Calculated properties

formula  symmetry  method  remark  result
Nb2MoWSe8  Pm  GFN1-xTB (tight binding)  doubtful: it relaxed to a cell whose proportions differ from the given one's by over 8%  volume of the unit cell 219.9 Å³; number of formula units Z 1
Sc2Si  Pnma  GGA-PBEsol  -  volume of the unit cell (Z = 4) 227.4 Å³